Computed values

- BaMgAsBr [P4/nmm]: GGA-PBEsol lowest optical-branch frequency at the BZ center (negative for an imaginary mode) 47.14 cm^-1, average ε_∞ 7.322, long-wavelength index of refraction (isotropic average) 2.706
- orthorhombic Ca₂ZnO₃ [Immm, #71]: r2SCAN+D3(BJ) lowest optical-branch frequency at the BZ center (negative for an imaginary mode) -117.3 cm^-1, average ε_∞ 3.958, long-wavelength index of refraction (isotropic average) 1.990
- MgCd2Zn3S6 [P3m1]: MACE-MPA-0 (machine-learned potential) lowest optical-branch frequency at the BZ center (negative for an imaginary mode) 27.55 cm^-1
- tetragonal Ag₂CuAsSe₄ [I4̄, #82]: PET-MAD-S 1.6 (machine-learned potential) lowest optical-branch frequency at the BZ center (negative for an imaginary mode) 16.88 cm^-1
- tetragonal NaAlVO₄ [I4̄, #82]: r²SCAN lowest optical-branch frequency at the BZ center (negative for an imaginary mode) 126.3 cm^-1
- tetragonal Pb₂SnS₂Te [I4/mmm, #139]: PET-MAD-S 1.6 (machine-learned potential) lowest optical-branch frequency at the BZ center (negative for an imaginary mode) -53.70 cm^-1
- Nb2GaC MAX phase [P63/mmc], +2.4% biaxial strain in the (11-20) plane, other dimensions held: PET-MAD-S 1.6 (machine-learned potential) lowest optical-branch frequency at the BZ center (negative for an imaginary mode) 70.72 cm^-1
- rhombohedral InGa₃AlP₅ [R3m, #160]: PET-OMAD-S (machine-learned potential) lowest optical-branch frequency at the BZ center (negative for an imaginary mode) 44.66 cm^-1, average lattice thermal conductivity at 300 K 29.37 W/(m K), 300 K lattice thermal conductivity (LTC) transverse to the c axis 35.37 W/(m K), mean κ_lat of the monoisotopic crystal at T = 300 K 30.12 W/(m K)
- rhombohedral Pb₄SSe₂Te [R3m, #160], at 2 GPa: r²SCAN lowest optical-branch frequency at the BZ center (negative for an imaginary mode) 36.95 cm^-1
- tetragonal Ba₄PbTeSe₄ [I4/m, #87], keeping the Sr₄PbTeSe₄ lattice: r²SCAN lowest optical-branch frequency at the BZ center (negative for an imaginary mode) 39.54 cm^-1, average ε_∞ 6.907, long-wavelength index of refraction (isotropic average) 2.628, birefringence Δn (n_e − n_o) 0.382
- Mg2Bi3As [C2]: PET-OMat-S+D3(BJ) (machine-learned potential) (remark: doubtful: it relaxed to a cell whose proportions differ from the given one's by over 8%) lowest optical-branch frequency at the BZ center (negative for an imaginary mode) -29.69 cm^-1
- orthorhombic B₅N₂P₂As [Imm2, #44]: r2SCAN+D4 lowest optical-branch frequency at the BZ center (negative for an imaginary mode) 160.2 cm^-1
- orthorhombic In₂AlBAs₄ [Amm2, #38]: r²SCAN lowest optical-branch frequency at the BZ center (negative for an imaginary mode) 47.78 cm^-1
- Hf2ZrGa3Al6 [Fmmm], +1.6% biaxial strain in the (001) plane: PET-MAD-S 1.6 (machine-learned potential) lowest optical-branch frequency at the BZ center (negative for an imaginary mode) 66.08 cm^-1
- trigonal Al₆P₃AsSb₂ [P3m1, #156]: PET-MAD-S 1.6 (machine-learned potential) lowest optical-branch frequency at the BZ center (negative for an imaginary mode) 40.63 cm^-1
- Sr2AuO2Cl [R-3m]: GGA-PBEsol lowest optical-branch frequency at the BZ center (negative for an imaginary mode) 53.75 cm^-1, average lattice thermal conductivity at 300 K 3.045 W/(m K), 300 K lattice thermal conductivity (LTC) transverse to the c axis 3.413 W/(m K), κ_L,c(300 K) 2.309 W/(m K), mean κ_lat of the monoisotopic crystal at T = 300 K 3.069 W/(m K)
- NaNbS3 [R-3]: SOGGA11 lowest optical-branch frequency at the BZ center (negative for an imaginary mode) 68.25 cm^-1, average ε_∞ 7.346, long-wavelength index of refraction (isotropic average) 2.710
- rhombohedral Al₅As₃Sb₂ [R3m, #160]: r²SCAN lowest optical-branch frequency at the BZ center (negative for an imaginary mode) 43.70 cm^-1
- orthorhombic YPd [Cmcm, #63], [010] axis strained uniaxially by +2.4%: HSE06 lowest optical-branch frequency at the BZ center (negative for an imaginary mode) 89.60 cm^-1
- rhombohedral K₂BaSnI₆ [R3, #146], ε = +1.6% along [112̄0], all other strain components zero: HSE06 lowest optical-branch frequency at the BZ center (negative for an imaginary mode) 28.87 cm^-1
- tetragonal WMn₂Pt [P4/mmm, #123], [110] axis strained uniaxially by -0.8%: PET-OMat-S (machine-learned potential) lowest optical-branch frequency at the BZ center (negative for an imaginary mode) 103.0 cm^-1
- trigonal GeSi₃ [P3m1, #156], at 4 GPa: GGA-PBEsol lowest optical-branch frequency at the BZ center (negative for an imaginary mode) 71.82 cm^-1, 300 K lattice thermal conductivity (LTC) transverse to the c axis 69.38 W/(m K) [measured: Si0.75Ge0.25 (alloy, amorphous): thermal conductivity = 0.76 W/(m K) (298 K, cross-plane, sputtered film)]
- tetragonal ZrIr₂Zn [P4/mmm, #123], under biaxial strain of -0.75% in the (110) plane: GGA-PBEsol lowest optical-branch frequency at the BZ center (negative for an imaginary mode) 126.1 cm^-1
- tetragonal BiCuSeO [P4/nmm, #129], at 3 GPa: GGA-PBEsol lowest optical-branch frequency at the BZ center (negative for an imaginary mode) 61.20 cm^-1
- chalcopyrite CuGaSe2 [I-42d], -0.5% biaxial strain in the (100) plane: PET-OMat-S (machine-learned potential) lowest optical-branch frequency at the BZ center (negative for an imaginary mode) 57.72 cm^-1
- Hf3Se [Cmcm], on the lattice of Ti3Se: r²SCAN lowest optical-branch frequency at the BZ center (negative for an imaginary mode) 94.16 cm^-1
- tetragonal CdIn₂S₄ [I4̄2m, #121]: GGA-PBEsol lowest optical-branch frequency at the BZ center (negative for an imaginary mode) 66.92 cm^-1
- monoclinic Sr₂Al₂O₅ [C2/m, #12]: GGA-PBEsol lowest optical-branch frequency at the BZ center (negative for an imaginary mode) 106.5 cm^-1, average ε_∞ 3.515, long-wavelength index of refraction (isotropic average) 1.875
- TiMoCo3Pt3 [P-4m2]: PET-OMat-S (machine-learned potential) lowest optical-branch frequency at the BZ center (negative for an imaginary mode) 86.28 cm^-1
- rhombohedral In₃GaS₃Se₃ [R3, #146], under biaxial strain of -3% in the (0001) plane: r²SCAN lowest optical-branch frequency at the BZ center (negative for an imaginary mode) 50.32 cm^-1
- tetragonal Cu₄Sb [I4/m, #87]: MACE-MPA-0 (machine-learned potential) lowest optical-branch frequency at the BZ center (negative for an imaginary mode) 97.84 cm^-1
- cubic TiFeCoGa [F4̄3m, #216]: HSE06 lowest optical-branch frequency at the BZ center (negative for an imaginary mode) 249.2 cm^-1